First-principles data

Within HSEsol, NaN₃H [P1, #1] is found to have a total spin moment of 0.00 μB per formula unit. LaCo₂ [R3m, #160] was studied in r²SCAN, where its total spin moment equals 0.00 μB per formula unit. Within r²SCAN+U, Ni₅SiO₄(BO₃)₂ [Pnma, #62] is found to have a total spin moment of 0.00 μB per formula unit. Within r²SCAN+U, KMn₄PCl₆ [F4̄3m, #216] is found to have a total spin moment of 0.00 μB per formula unit. ZrSeS [P3m1] was studied in r²SCANh, where its total spin moment equals 0.00 μB per formula unit. inverse perovskite Sc₃AlC was studied in PBE, where its total spin moment equals 0.00 μB per formula unit. Ba₂La₂MnO₆ [I4/mmm, #139] was studied in vdW-DF-C09 (remark: another spin order may be lower), where its total spin moment equals 3.96 μB per formula unit. Within r²SCAN, PdCu₃Al₈ [Pm3̄m, #221] is found to have a total spin moment of 0.00 μB per formula unit. Within PBE, CsFeO2 [Cmce] is found to have a total spin moment of 0.00 μB per formula unit. Gd₃Mn₄Co₇B₄ [Cmmm, #65] was studied in PBE+U (remark: another spin order may be lower), where its total spin moment equals 7.90 μB per formula unit. CrCu₃ [Pmmn, #59] was studied in LDA, where its total spin moment equals 0.00 μB per formula unit. KCuH₂ [Fddd, #70] was studied in r²SCAN, where its total spin moment equals 0.00 μB per formula unit. Within r²SCAN, Mn₂Pt₄Cu₃ [C2/m, #12] is found to have a total spin moment of 0.00 μB per formula unit. Within BEEF-vdW, PtCoGe [P3m1, #156] (remark: another spin order may be lower) is found to have a total spin moment of 0.55 μB per formula unit. HoO(IO3) [Pca21] was studied in r²SCAN+D4 (remark: 4f moments left out), where its total spin moment equals 0.00 μB per formula unit. Within r²SCAN, TiMnGaC [P-6m2] (remark: another spin order may be lower) is found to have a total spin moment of 1.59 μB per formula unit.